{"compound": "tetragonal Rb2SnTe5", "space_group": "I4/mcm", "method": "r2SCAN+rVV10", "magnetic moment per formula unit [μB]": 0.00}